Computed values

Zn2SnGeAsSb3 (space group P1), at 1.5 GPa
functional: GGA-PBEsol
longest Sb bond length in the first coordination shell: 2.799 Å
change in cell volume: -2.620 %